According to r2SCAN, the calcium indium fluoride CaIn₂F₈ [C2/m, no. 12] has a rms displacement along one axis at 298 K (Ca) of 0.100 Å, a rms displacement along one axis at 298 K (In) of 0.089 Å and a rms displacement along one axis at 298 K (F) of 0.134 Å.

At the r2SCAN level, AgTaS3 [Cmcm] shows a rms displacement along one axis at 298 K (Ag) of 0.190 Å, a rms displacement along one axis at 298 K (Ta) of 0.066 Å and a rms displacement along one axis at 298 K (S) of 0.078 Å.